First-principles data

RuV3O8 [Cmmm]; PBE (remark: doubtful); conventional cell volume (24 atoms) 242.2 Å³; volume per atom 10.09 Å³
NaAlGeSe4 [I-4]; r2SCAN+rVV10; conventional cell volume (Z = 2) 369.2 Å³; volume per atom 26.37 Å³
Na₃KH₄S₄ [P1]; PBEsol; conventional cell volume (12 atoms) 282.5 Å³
HgMgPO₄ [P1̄]; r2SCAN; conventional cell volume 191.5 Å³; number of atoms in the cell 14
V₂Ca₃O₈ [C2/m]; r2SCAN; conventional cell volume 336.3 Å³; number of atoms in the cell 26
hexagonal InN; r2SCAN+D3(BJ); conventional cell volume (Z = 2) 62.02 Å³
Co₂CaAsP [I4mm]; HSE06 (remark: doubtful); conventional cell volume 150.0 Å³; number of formula units Z 2
L12 AuCu₃ [Pm3̄m]; AM05; conventional cell volume (4 atoms) 50.96 Å³
LiH [P4₂/mnm]; r2SCAN; conventional cell volume 81.84 Å³; number of formula units Z 4
Al₂MgY [P4/mmm]; r2SCAN; conventional cell volume 83.28 Å³; number of formula units Z 1
Sc2N3 [P-3m1]; OFR2; conventional cell volume (5 atoms) 57.58 Å³
Pd₂PtTi [P4/mmm]; mBEEF; conventional cell volume (Z = 1) 58.15 Å³
Ba₂PSbSe₆ [Fm3̄m]; MACE-MPA-0 (machine-learned potential); conventional cell volume 1136 Å³; number of formula units Z 4
Au₂CuTa₄ [Cmmm]; PBEsol; conventional cell volume (14 atoms) 231.1 Å³
Zr₁₈O₄N₁₇ [C2/m]; PBEsol; conventional cell volume (Z = 2) 928.2 Å³
HgPbBaO₂Cl₂ [Cm]; MACE-MPA-0+D3(BJ) (machine-learned potential); conventional cell volume (Z = 2) 332.5 Å³